Calculated properties

Ca8Bi5P (#82) was studied in r2SCAN+rVV10, where its Ca–P nearest-neighbor distance equals 2.97 angstrom and its Ca–Bi nearest-neighbor distance equals 3.17 angstrom.
A nitrogen substitutional on oxygen (N_O) in Ba2LaTaO6 (#12) (Wyckoff position 8j (0.04, 0.27, 0.31)) was studied in r2SCAN with HSE06 band edges (remark: further charges may be stable), where its no. of unpaired electrons for defect charge +3 equals 0.00, its no. of unpaired electrons for defect charge +2 equals 1, its no. of unpaired electrons for defect charge +1 equals 0.00 and its no. of unpaired electrons for defect charge -1 equals 0.00.
AlOCl (Pmmn) (at 300 K) was studied in r2SCAN+rVV10, where its third-order anharmonic force in classically sampled thermal configurations as a percent of the harmonic force equals 12, its percent of heat-carrying phonon scattering due to four-phonon processes equals 5 and its percentage of lattice thermal conductivity from wave-like tunnelling equals 1.
Within r²SCAN, V4WMo4 (#139) is found to have a C11 of 422 GPa, a C12 of 156 GPa, a C13 of 160 GPa, a C33 of 415 GPa, a C44 of 56.0 GPa and a C66 of 56.9 GPa.
Within r²SCAN, BaSrPt2Ga4 (Amm2) is found to have a real relative permittivity (n² − k²) at 633 nm of -7.0 and an optical dielectric constant (imaginary part, 633 nm) of 15.
Within LDA, a sheet of WSTe (two layers, parallel, S over W) is found to have a bilayer E_bind per unit area of 0.242 J m⁻².
CdIn2SnO6 (#148) was studied in r²SCAN, where its ρ_calc equals 6.860 g cm⁻³, its mean NN distance equals 2.106 angstrom, its a-axis lattice constant equals 5.612 angstrom, its unit-cell parameter c equals 14.82 angstrom and its average distance from the Sn site to its 6 nearest neighbors equals 2.077 angstrom.
Within EAM (force field), Ta3Ti2W3 (Immm) (+1.6% uniaxial strain along [001]) is found to have a volume per atom of 17.2 A^3/atom.